| compound | space group | functional | remark | Pugh's ductility index (B/G) | speed of sound (longitudinal) [km/s] | transverse elastic wave velocity vt [km/s] | average sound speed v_avg [km/s] | T_Debye [K] | minimum lattice thermal conductivity κ_min [W m⁻¹ K⁻¹] |
|---|---|---|---|---|---|---|---|---|---|
| Al4CoSc5 | #123 | r²SCAN | metallic, and in good metals electrons carry most of the heat | 1.81 | 6.47 | 3.65 | 4.06 | 457 | 1.1 |
| InRhTb4 | #216 | r²SCAN | metallic, and in good metals electrons carry most of the heat | 2.01 | 3.49 | 1.91 | 2.13 | 213 | 0.46 |
| TiRh2Sr4O9 | #150 | r²SCAN | - | 2.05 | 5.77 | 3.13 | 3.50 | 438 | 1.2 |
| TaScBa2Se6 | #225 | r2SCAN+rVV10 | - | 2.02 | 4.30 | 2.35 | 2.62 | 259 | 0.55 |
| MoZr2Ba3O9 | #12 | r2SCAN+U | - | 1.76 | 6.75 | 3.84 | 4.27 | 522 | 1.4 |
| NpAgKS3 | #63 | r²SCAN | - | 1.73 | 3.33 | 1.90 | 2.12 | 215 | 0.46 |
| RhV11 | #71 | r²SCAN | metallic, and in good metals electrons carry most of the heat | 3.76 | 6.34 | 2.81 | 3.17 | 399 | 1.2 |
| GaAuPt3Ba | #187 | r²SCAN | metallic, and in good metals electrons carry most of the heat | 3.30 | 3.65 | 1.70 | 1.91 | 210 | 0.53 |
| Ti3Pt4Bi2Sb2 | I-42m | r²SCAN | - | 2.77 | 4.12 | 2.04 | 2.29 | 243 | 0.58 |
| VAsO2 | #12 | r2SCAN+U | metallic, and in good metals electrons carry most of the heat | 2.28 | 6.34 | 3.33 | 3.73 | 481 | 1.4 |
| Mn3(BO3)2 | Pnnm | r2SCAN+U | - | 2.48 | 7.08 | 3.63 | 4.06 | 553 | 1.7 |
| In4YCaO8 | #160 | r²SCAN | metallic, and in good metals electrons carry most of the heat | 3.24 | 5.67 | 2.65 | 2.98 | 363 | 1.0 |
| YZn2Al | Cmcm | r²SCAN | metallic, and in good metals electrons carry most of the heat | 1.42 | 5.40 | 3.25 | 3.60 | 405 | 0.95 |
| C8H16Mn3N6O16 | #2 | r2SCAN+U+rVV10 | - | 2.66 | 4.80 | 2.40 | 2.69 | 376 | 1.2 |
| MnNdAsO | #129 | r²SCAN | - | 1.78 | 4.53 | 2.57 | 2.86 | 321 | 0.77 |
| RhNiLa2O6 | #12 | r2SCAN+U | - | 3.61 | 5.69 | 2.56 | 2.89 | 373 | 1.1 |
| Y3ScMg6 | P21/m | r²SCAN | metallic, and in good metals electrons carry most of the heat | 1.72 | 5.15 | 2.95 | 3.27 | 330 | 0.70 |
| Sn2MgO5 | #63 | r²SCAN | - | 2.28 | 6.65 | 3.50 | 3.91 | 495 | 1.4 |
| In3PdY4 | #123 | r²SCAN | metallic, and in good metals electrons carry most of the heat | 2.41 | 4.00 | 2.07 | 2.31 | 235 | 0.53 |
| Ca3Ag2Zn4 | C2/m | r²SCAN | metallic, and in good metals electrons carry most of the heat | 2.62 | 3.75 | 1.89 | 2.12 | 224 | 0.53 |
| NbZr5C5 | #12 | r²SCAN | metallic, and in good metals electrons carry most of the heat | 1.46 | 7.84 | 4.69 | 5.19 | 644 | 1.7 |
| Sn6GaLa3 | #65 | r²SCAN | metallic, and in good metals electrons carry most of the heat | 1.95 | 3.64 | 2.01 | 2.24 | 219 | 0.46 |
| SnNa2TeO6 | #14 | r²SCAN | - | 1.48 | 6.92 | 4.13 | 4.57 | 604 | 1.7 |
| PtIrSr6 | #38 | r2SCAN+rVV10 | metallic, and in good metals electrons carry most of the heat | 1.79 | 2.80 | 1.58 | 1.76 | 158 | 0.30 |
| MnMg3N4 | #31 | r²SCAN | - | 2.52 | 8.01 | 4.08 | 4.57 | 595 | 1.7 |
| NbW4Mo3 | Pmmm | r²SCAN | metallic, and in good metals electrons carry most of the heat | 2.13 | 5.63 | 3.03 | 3.38 | 399 | 1.0 |
| Al2Mg2Se5 | #164 | r2SCAN+rVV10 | - | 1.80 | 4.21 | 2.38 | 2.64 | 276 | 0.61 |
| AlGaMgTe2Se2 | #1 | r2SCAN+rVV10 | - | 1.88 | 3.69 | 2.06 | 2.29 | 224 | 0.47 |
| MnZr3 | #63 | r²SCAN | metallic, and in good metals electrons carry most of the heat | 2.73 | 4.52 | 2.24 | 2.52 | 270 | 0.65 |
| CoHf6As2 | #189 | r²SCAN | metallic, and in good metals electrons carry most of the heat | 1.66 | 4.56 | 2.63 | 2.92 | 328 | 0.78 |
| MnTi3 | #71 | r²SCAN | metallic, and in good metals electrons carry most of the heat | 1.94 | 6.69 | 3.70 | 4.12 | 495 | 1.3 |
| GaAu5Sc6 | #65 | r²SCAN | metallic, and in good metals electrons carry most of the heat | 2.89 | 4.11 | 2.00 | 2.25 | 249 | 0.63 |